r2SCAN + spin-orbit coupling predicts that hole transport in AgCuIn2Te2Se2 in C2 (remark: The undoped crystal's own electrons and holes change the coefficient by 10 μV/K or more up to 10¹⁸ per cm³ at 300 K, up to 10¹⁹ at 600 K and up to 10²⁰ at 900 K, and the second set's often at heavier doping and lower temperature too. Those values, of which some even have their sign reversed, hang on the gap, and on giving electrons and holes the same relaxation time. r2SCAN usually makes a gap too narrow. HSE06 gives these bands a gap of 0.65 eV) has a Seebeck coefficient S at T = 600 K and doping concentration 1e+18 cm⁻³ of -90 uV/K, a Seebeck coefficient S at T = 600 K and doping concentration 1e+19 cm⁻³ of 245 uV/K, a Seebeck coefficient S at T = 600 K and doping concentration 1e+20 cm⁻³ of 207 uV/K and a Seebeck coefficient S at T = 600 K and doping concentration 1e+21 cm⁻³ of 93 uV/K.
HSE06 + spin-orbit coupling gives holes in BaAl2Te4 in P4/nbm a Seebeck coefficient S at T = 600 K and doping concentration 1e+18 cm⁻³ of 607 uV/K, a Seebeck coefficient S at T = 600 K and doping concentration 1e+19 cm⁻³ of 411 uV/K, a Seebeck coefficient S at T = 600 K and doping concentration 1e+20 cm⁻³ of 227 uV/K and a Seebeck coefficient S at T = 600 K and doping concentration 1e+21 cm⁻³ of 72 uV/K.